First-principles data

| crystal | symmetry | case | theory | largest instantaneous local magnetic moment along one axis from DMFT [μ_B] |
|---|---|---|---|---|
| Cu₃O₄ | P2₁/c, No. 14 | double counting: following, bands: r2scan, kelvin: 600 | r2SCAN+DMFT at 600 K, paramagnetic | 0.90 |